First-principles data

| compound | symmetry | case | method | frequency below which heat is carried (50%) [cm-1] | frequency below which heat is carried (90%) [cm-1] |
|---|---|---|---|---|---|
| Sr2BiGaS5 | Cmc2_1 | at 600 kelvin | r²SCAN+rVV10 | 37 | 127 |
| FeAlO(PO4) | P2_1/c | at 600 kelvin | r²SCAN+U | 58 | 196 |